Simulation summary

4H-silicon carbide in P6_3mc, P_{C}–S_{C} complex by DFT (r2SCAN) -> E_b ((P_{C}–S_{C})[3+] formed from P_{C}[+] + S_{C}[2+], positive if bound) -0.93 eV, E_b ((P_{C}–S_{C})[2+] formed from P_{C}[+] + S_{C}[+], positive if bound) -0.52 eV, E_b ((P_{C}–S_{C})[+] formed from P_{C}[+] + S_{C}[0], positive if bound) -0.15 eV
hexagonal gallium nitride, Ge_{Ga}–P_{N} complex by DFT (r2SCAN) -> E_b ((Ge_{Ga}–P_{N})[+] formed from Ge_{Ga}[+] + P_{N}[0], positive if bound) 0.14 eV